tetragonal Hf2Ti2BiSb (No. 107)
functional: PBEsol+DMFT
electronic heat capacity coefficient γ: 12.282 mJ/(mol K²)

tetragonal FeCu2In4 (No. 139)
functional: PBEsol+DMFT
remark: not the ground state
electronic heat capacity coefficient γ: 58.639 mJ/(mol K²)

trigonal RbCrTeO6 (No. 149), external pressure of 5 GPa
functional: PBEsol+DMFT
electronic heat capacity coefficient γ: 46.845 mJ/(mol K²)

tetragonal RhNi3Pd2 (No. 123)
functional: PBEsol+DMFT
electronic heat capacity coefficient γ: 35.988 mJ/(mol K²)

tetragonal TaV3Cr2Co2 (No. 107)
functional: PBEsol+DMFT
electronic heat capacity coefficient γ: 29.320 mJ/(mol K²)

ReFeGe (P63/mmc), on the lattice of MnFeGe
functional: PBEsol+DMFT
electronic heat capacity coefficient γ: 16.014 mJ/(mol K²)

monoclinic VHf2SeS5 (No. 8), external pressure of 2 GPa
functional: PBEsol+DMFT
electronic heat capacity coefficient γ: 38.178 mJ/(mol K²)

orthorhombic VRhCoIr (No. 47)
functional: PBEsol+DMFT
electronic heat capacity coefficient γ: 6.984 mJ/(mol K²)

Sr2CoAuO (P4/mmm)
functional: PBEsol+DMFT
electronic heat capacity coefficient γ: 93.25 mJ/(mol K²)

tetragonal FeHf2Si2 (No. 127)
functional: PBEsol+DMFT
electronic heat capacity coefficient γ: 11.130 mJ/(mol K²)

Nb2AlW12 (I4/m)
functional: PBEsol+DMFT
electronic heat capacity coefficient γ: 18.41 mJ/(mol K²)

rhombohedral Pd3Sn (No. 166)
functional: PBEsol+DMFT
electronic heat capacity coefficient γ: 1.528 mJ/(mol K²)

tetragonal Y2FeAu (No. 123), +1.5% isotropic strain within the (001) plane
functional: PBEsol+DMFT
electronic heat capacity coefficient γ: 14.780 mJ/(mol K²)

tetragonal RuIrNi2Cu8 (No. 139)
functional: PBEsol+DMFT
electronic heat capacity coefficient γ: 30.64 mJ/(mol K²)

tetragonal YNi2GeP (No. 107), cell parameters taken from YRu2GeP
functional: PBEsol+DMFT
electronic heat capacity coefficient γ: 5.920 mJ/(mol K²)

tetragonal NbPt3 (No. 139)
functional: PBEsol+DMFT
electronic heat capacity coefficient γ: 5.332 mJ/(mol K²)

tetragonal HfRh4Zn2Si (No. 123)
functional: PBEsol+DMFT
electronic heat capacity coefficient γ: 3.912 mJ/(mol K²)

orthorhombic Co2Pt (No. 62), (100) surface, 5.1 Å thick
functional: PBEsol+DMFT
electronic heat capacity coefficient γ: 107.04 mJ/(mol K²)

orthorhombic HfNi4Ga (No. 65)
functional: PBEsol+DMFT
electronic heat capacity coefficient γ: 11.106 mJ/(mol K²)

tetragonal HfV2N (No. 129)
functional: PBEsol+DMFT
electronic heat capacity coefficient γ: 12.392 mJ/(mol K²)

monoclinic Co2PdPtMn8 (No. 12)
functional: PBEsol+DMFT
electronic heat capacity coefficient γ: 171.7 mJ/(mol K²)

trigonal dititanium carbide (Ti2C) (No. 164)
functional: PBEsol+DMFT
electronic heat capacity coefficient γ: 4.935 mJ/(mol K²)

tetragonal Pb2TiRuO6 (No. 123)
functional: PBEsol+DMFT
electronic heat capacity coefficient γ: 20.27 mJ/(mol K²)

tetragonal V2Co (No. 140)
functional: PBEsol+DMFT
electronic heat capacity coefficient γ: 10.788 mJ/(mol K²)